With r2SCAN+rVV10, we obtain for the Mo(110)/BaSi2O5(100) interface, fit 2 a closest atomic contact across the interface of 2.30 Å and an interface dipole potential step ΔV of 3.51 eV.
With r2SCAN+rVV10, we obtain for the Ta2C(10-10)/BAs(110) interface a closest atomic contact across the interface of 2.14 Å and an interface dipole potential step ΔV of -0.368 eV.
Calculations on the Ta2C(01-11)/SrBi2O4(100) interface with r2SCAN+rVV10 yield a closest atomic contact across the interface of 1.92 Å and an interface dipole potential step ΔV of 2.51 eV.
With r2SCAN+rVV10, we obtain for the MoP(0001)/WS2(0001) interface a closest atomic contact across the interface of 2.43 Å and an interface dipole potential step ΔV of -0.29 eV.
With r2SCAN+rVV10, we obtain for the NdTe(100)/InGaSb2(001) [zincblende (100)] interface a closest atomic contact across the interface of 3.06 Å and an interface dipole potential step ΔV of -0.893 eV.
Calculations on the LaMg3(110)/Lu2O3(110) interface with r2SCAN+rVV10 yield a closest atomic contact across the interface of 1.98 Å and an interface dipole potential step ΔV of 2.04 eV.
Calculations on the cubic C(111)/Bi2Te2Se(0001) interface with r2SCAN+rVV10 yield a closest atomic contact across the interface of 2.40 Å.
With r2SCAN+rVV10, we obtain for the Zr(10-11)/BaMgF4(010) interface a closest atomic contact across the interface of 2.21 Å and an interface dipole potential step ΔV of 1.40 eV.
With r2SCAN+rVV10, we obtain for the MnIr(112)/HgCdTe2(100) [zincblende (110)] interface, fit 2 a closest atomic contact across the interface of 2.65 Å and an interface dipole potential step ΔV of -0.0404 eV.
With r2SCAN+rVV10, we obtain for P6/mmm TaB2(10-11) on P42/mnm TiO2(100) a closest atomic contact across the interface of 1.47 Å and an interface dipole potential step ΔV of -0.93 eV.
Calculations on the LaPd3(100)/Y2Ge2O7(001) interface with r2SCAN+rVV10 yield a closest atomic contact across the interface of 2.21 Å.
With r2SCAN+rVV10, we obtain for I-42d ZnSiAs2(100) on Cmc21 SrBi2Ta2O9(100) a closest atomic contact across the interface of 1.62 Å and an interface dipole potential step ΔV of -1.07 eV.
With r2SCAN+rVV10, we obtain for the ThN(110)/In2O3(110) interface a closest atomic contact across the interface of 2.16 Å and an interface dipole potential step ΔV of -0.84 eV.
Calculations on the LuMg(110)/RuSi(110) interface with r2SCAN+rVV10 yield a closest atomic contact across the interface of 2.50 Å and an interface dipole potential step ΔV of -1.50 eV.
Calculations on Fd-3m C(110) on P42/mnm GeO2(110) with r2SCAN+rVV10 yield a closest atomic contact across the interface of 1.38 Å.
Calculations on the Cu3NbS4(100)/Ge(100) interface, fit 2 with r2SCAN+rVV10 yield a closest atomic contact across the interface of 2.41 Å.
With r2SCAN+rVV10, we obtain for the Hf2S(0001)/SrCaSn(001) interface a closest atomic contact across the interface of 2.54 Å and an interface dipole potential step ΔV of 3.30 eV.
With r2SCAN+rVV10, we obtain for the HoHg(110)/GeS(001) interface a closest atomic contact across the interface of 2.61 Å and an interface dipole potential step ΔV of -0.83 eV.
With r2SCAN+rVV10, we obtain for the tetragonal YSi2(001)/AgCuS(010) interface a closest atomic contact across the interface of 2.41 Å and an interface dipole potential step ΔV of -0.82 eV.
With r2SCAN+rVV10, we obtain for the MoSi2(110)/Si3Ge(110) [diamond structure (100)] interface a closest atomic contact across the interface of 2.39 Å and an interface dipole potential step ΔV of -0.437 eV.
Calculations on the MgPd(110)/Bi4Si3O12(110) interface with r2SCAN+rVV10 yield a closest atomic contact across the interface of 1.95 Å and an interface dipole potential step ΔV of -0.0232 eV.
With r2SCAN+rVV10, we obtain for the LuS(100)/GeSb2Te4(0001) interface a closest atomic contact across the interface of 3.05 Å.
With r2SCAN+rVV10, we obtain for the MgGeP2(001)/CrN(100) interface a closest atomic contact across the interface of 1.78 Å.
With r2SCAN+rVV10, we obtain for the ZrAl3(001)/Rb2PtC2(10-10) interface a closest atomic contact across the interface of 3.68 Å and an interface dipole potential step ΔV of 2.43 eV.